Crystal; Space group; System; Method; Remark; Result
Zn2SnGeP4; I-4; (110) surface, ending in ZnSnP2 over P, from the bulk band edges; HSE; -; surface ionization potential (IP) 5.56 eV
C3H9F6N3O2V2; P2221; -; r2SCAN+U+rVV10; -; "molecular-field ordering temperature 36 K; asymptotic Curie temperature -35 K; width of the magnon spectrum 19 meV; maximum spin wave speed c_max 11 km s⁻¹; lowest magnon propagation speed 0.29 km s⁻¹"
Mg2YWO6; R3; -; r²SCAN; -; calculated bandgap 0.00 eV
Cd4Te3Se; P-43m; -; r2SCAN+rVV10; -; specific heat capacity at 300 K 0.214 J g⁻¹ K⁻¹
CFN; Imm2; under an applied pressure of 2 GPa; HSE06+D3; -; CBM effective mass 0.78 m_e
Cd4BeSe5; I-4; Se on the Cd site (Se_{Cd}); r2SCAN+rVV10 with HSE06 band edges; further charges may be stable; PL FWHM (300 K, electron capture, initial charge +1) 0.40 eV
perovskite-type CdGeO3; -; -; r²SCAN; -; "average vibrational frequency of the cadmium atoms 139 cm⁻¹; average vibrational frequency of the germanium atoms 264 cm⁻¹; average vibrational frequency of the oxygen atoms 442 cm⁻¹"
Rb3Bi2NpSe6; C2/m; -; r2SCAN+rVV10 shifted to the HSE06 gap; -; "refractive index at 589 nm normal to the ab plane 2.60; 589 nm refractive index along an indicatrix axis inclined at 29° to a 2.87; refractive index at 589 nm in a direction 29° from the b axis 2.87"
B2 ScPt(111); Pm-3m; terminated by a half-occupied layer of Pt, with Sc beneath; r²SCAN; -; specific surface energy 1.46 J/m^2
MoTe2; P-6m2; Mo-site vacancy (V_{Mo}), Wyckoff site 2g, x = 0, y = 0, z = 0.25; r2SCAN+rVV10 with HSE06 band edges; further charges may be stable; "(2+/0) thermodynamic transition level above the valence band edge 0.45 eV; (2+/0) thermodynamic transition level below the conduction band edge 0.82 eV; acceptor ionization energy (0/−) 0.70 eV; (0/−) thermodynamic transition level below the conduction band edge 0.58 eV; (−/2−) thermodynamic transition level above the valence band edge 0.92 eV; (−/2−) thermodynamic transition level below the conduction band edge 0.35 eV"
Ca12Be17O29; F-43m; -; r²SCAN; -; "average Bader volume of Ca 11.7 Å^3; average Bader volume of Be 1.5 Å^3; average Bader volume of O 16.3 Å^3"
AgCu2AsSe4; Pmn21; -; HSE; -; calculated minimum direct band gap 0.395 eV
KAgYCl5; C2/c; -; r2SCAN+rVV10; -; "mean Bader charge on potassium atoms 0.88 e; mean Bader charge on silver atoms 0.60 e; mean Bader charge on yttrium atoms 2.19 e; mean Bader charge on chlorine atoms -0.73 e"
ordered Sc2In0.5Ga0.5; Amm2; -; PET-MAD-S 1.6 (machine-learned potential); -; max. Γ phonon freq. (computed cell) 251.1 cm⁻¹
ZrRuIrSi2; I-4m2; lattice parameters set to ZrRuCoSi2 values; r²SCAN; -; electron-phonon resistivity at 300 K 16.2 μΩ cm
LaSeCl(001); Pnma; Cl-terminated, with La beneath, from the bulk band edges; r2SCAN+rVV10; -; surface ionization potential (IP) 5.44 eV